Simulation summary

bct Sn (I4/mmm) by DFT-r2SCAN → unit cell volume (2 atoms) 54.49 Å³, volume per atom 27.24 Å³